Q: What does SevenNet-l3i5 (machine-learned potential) give for Cr4NbTa in F-43m, #216?
A: The cell volume V is 335.6 Å³, the number of formula units Z is 4 and the volume per atom is 13.98 Å³.